DFT results

r2SCAN with the coupling to phonons run on orthorhombic platinum germanide PtGe2 (Pnnm) finished: Sommerfeld coefficient γ in r2SCAN = 3.42 mJ/(mol K²)
r2SCAN with the coupling to phonons run on hexagonal samarium rhodium boride SmRh3B2 (P6/mmm) finished: Sommerfeld coefficient γ in r2SCAN = 8.75 mJ/(mol K²)